When neutral V(Co) in wurtzite cobalt(II) oxide [P6₃mc, no. 186] (under cobalt-rich conditions) is calculated with r2SCAN+U, the Δμ_tot is 5 μ_B.
When a neutral Cr vacancy in K2CrO4 [Pnma] (Cr-rich) is calculated with r²SCAN, the Δμ_tot is 0.0 μ_B.